PdSn (Pnma) by r²SCAN -> energy above hull 0.0 meV/atom, cohesive energy 4.19 eV/atom, states at Fermi level 0.25 per eV per atom, unenhanced Sommerfeld coefficient 1.16 mJ/(mol K²), density 9.60 g/cm³, formation energy with spin-orbit coupling -0.498 eV/atom
Sc2HfPd5 (Pbam) by r²SCAN -> energy above hull 52 meV/atom, cohesive energy 5.21 eV/atom, states at Fermi level 0.54 per eV per atom, unenhanced Sommerfeld coefficient 10.08 mJ/(mol K²), density 9.78 g/cm³, formation energy with spin-orbit coupling -0.841 eV/atom
Zr6MoZn (I4/mmm) by r²SCAN -> energy above hull 38 meV/atom, cohesive energy 5.22 eV/atom, states at Fermi level 0.81 per eV per atom, unenhanced Sommerfeld coefficient 15.28 mJ/(mol K²), density 7.06 g/cm³
Sr3Hg2 (P4/mbm) by r²SCAN -> energy above hull 5 meV/atom, cohesive energy 1.74 eV/atom, states at Fermi level 0.80 per eV per atom, unenhanced Sommerfeld coefficient 9.40 mJ/(mol K²), density 6.06 g/cm³, formation energy with spin-orbit coupling -0.529 eV/atom
Tl3Cr2UTe6 (C2/m, monoclinic) by r2SCAN+rVV10 -> energy above hull 29 meV/atom, cohesive energy 3.50 eV/atom, states at Fermi level 0.26 per eV per atom, unenhanced Sommerfeld coefficient 7.2 mJ/(mol K²), density 7.79 g/cm³, formation energy with spin-orbit coupling -0.503 eV/atom
ScTiIr (Pnma, orthorhombic) by r²SCAN -> energy above hull 0.0 meV/atom, cohesive energy 6.13 eV/atom, states at Fermi level 0.92 per eV per atom, unenhanced Sommerfeld coefficient 6.54 mJ/(mol K²), density 8.69 g/cm³, formation energy with spin-orbit coupling -0.858 eV/atom
SmMg2Cu9 (P63/mmc, hexagonal) by r²SCAN -> energy above hull 0.0 meV/atom, states at Fermi level 0.37 per eV per atom, unenhanced Sommerfeld coefficient 10.3 mJ/(mol K²), density 7.42 g/cm³
Rb3Ag2MnCl9 (P-3m1, trigonal) by r2SCAN+U+rVV10 -> energy above hull 9 meV/atom, states at Fermi level 0.29 per eV per atom, unenhanced Sommerfeld coefficient 10.2 mJ/(mol K²), density 3.66 g/cm³
Cu3Au7 (C2/m, monoclinic) by r²SCAN -> energy above hull 19 meV/atom, cohesive energy 3.59 eV/atom, states at Fermi level 0.27 per eV per atom, unenhanced Sommerfeld coefficient 6.5 mJ/(mol K²), density 16.46 g/cm³, formation energy with spin-orbit coupling -0.035 eV/atom
YTe2 (C2/m, monoclinic) by r2SCAN+rVV10 -> energy above hull 47 meV/atom, cohesive energy 4.49 eV/atom, states at Fermi level 0.10 per eV per atom, unenhanced Sommerfeld coefficient 0.75 mJ/(mol K²), density 6.38 g/cm³, formation energy with spin-orbit coupling -1.364 eV/atom
Sc6SiBi2 (P-62m, hexagonal) by r²SCAN -> energy above hull 1 meV/atom, cohesive energy 4.39 eV/atom, states at Fermi level 0.77 per eV per atom, unenhanced Sommerfeld coefficient 16.38 mJ/(mol K²), density 5.71 g/cm³, formation energy with spin-orbit coupling -0.659 eV/atom
Ti2SbN (P63/mmc, hexagonal) by r²SCAN -> energy above hull 103 meV/atom, cohesive energy 5.33 eV/atom, states at Fermi level 0.46 per eV per atom, unenhanced Sommerfeld coefficient 4.40 mJ/(mol K²), density 6.63 g/cm³, formation energy with spin-orbit coupling -1.151 eV/atom
Y5Rh4Sn (P4/mmm, tetragonal) by r²SCAN -> energy above hull 43 meV/atom, cohesive energy 5.40 eV/atom, states at Fermi level 0.37 per eV per atom, unenhanced Sommerfeld coefficient 8.7 mJ/(mol K²), density 7.59 g/cm³, formation energy with spin-orbit coupling -0.839 eV/atom
Y6Ag2In (Immm, orthorhombic) by r²SCAN -> energy above hull 37 meV/atom, cohesive energy 3.93 eV/atom, states at Fermi level 0.91 per eV per atom, unenhanced Sommerfeld coefficient 19.35 mJ/(mol K²), density 5.62 g/cm³
NiCr2Te6 (P-31m) by r2SCAN+rVV10 -> energy above hull 39 meV/atom, cohesive energy 3.35 eV/atom, states at Fermi level 0.41 per eV per atom, unenhanced Sommerfeld coefficient 8.64 mJ/(mol K²), density 6.73 g/cm³, formation energy with spin-orbit coupling -0.302 eV/atom
NbTe5 (Cmcm, orthorhombic) by r2SCAN+rVV10 -> energy above hull 62 meV/atom, cohesive energy 3.47 eV/atom, states at Fermi level 0.40 per eV per atom, unenhanced Sommerfeld coefficient 5.58 mJ/(mol K²), density 6.27 g/cm³, formation energy with spin-orbit coupling -0.253 eV/atom
PtAgZn4 (C2/m) by r²SCAN -> energy above hull 75 meV/atom, cohesive energy 2.64 eV/atom, states at Fermi level 0.25 per eV per atom, unenhanced Sommerfeld coefficient 3.48 mJ/(mol K²), density 10.73 g/cm³, formation energy with spin-orbit coupling -0.225 eV/atom
Mg2Rh2Ga3 (C2/m, monoclinic) by r²SCAN -> energy above hull 27 meV/atom, cohesive energy 3.82 eV/atom, states at Fermi level 0.32 per eV per atom, unenhanced Sommerfeld coefficient 5.25 mJ/(mol K²), density 6.63 g/cm³
Au2Zn2In (P4/mbm, tetragonal) by r²SCAN -> energy above hull 84 meV/atom, cohesive energy 2.60 eV/atom, states at Fermi level 0.28 per eV per atom, unenhanced Sommerfeld coefficient 3.25 mJ/(mol K²), density 11.84 g/cm³, formation energy with spin-orbit coupling -0.169 eV/atom
Ta8Fe (I4/mmm) by r²SCAN -> energy above hull 51 meV/atom, cohesive energy 7.57 eV/atom, states at Fermi level 1.03 per eV per atom, unenhanced Sommerfeld coefficient 21.78 mJ/(mol K²), density 16.07 g/cm³, formation energy with spin-orbit coupling 0.018 eV/atom
Sc3PtIn3Ge2 (P-62m, hexagonal) by r²SCAN -> energy above hull 64 meV/atom, cohesive energy 4.33 eV/atom, states at Fermi level 0.59 per eV per atom, unenhanced Sommerfeld coefficient 12.51 mJ/(mol K²), density 7.54 g/cm³, formation energy with spin-orbit coupling -0.694 eV/atom
YbPdGa (Pnma, orthorhombic) by r²SCAN -> energy above hull 0.0 meV/atom, cohesive energy 3.86 eV/atom, states at Fermi level 0.94 per eV per atom, unenhanced Sommerfeld coefficient 6.66 mJ/(mol K²), density 9.97 g/cm³, formation energy with spin-orbit coupling -0.886 eV/atom
RhPt3Sn (Cmcm) by r²SCAN -> energy above hull 70 meV/atom, cohesive energy 5.40 eV/atom, states at Fermi level 0.76 per eV per atom, unenhanced Sommerfeld coefficient 8.95 mJ/(mol K²), density 16.98 g/cm³, formation energy with spin-orbit coupling -0.227 eV/atom
Ti6SiC4 (Cmcm) by r²SCAN -> energy above hull 3 meV/atom, cohesive energy 6.70 eV/atom, states at Fermi level 0.30 per eV per atom, unenhanced Sommerfeld coefficient 7.9 mJ/(mol K²), density 4.66 g/cm³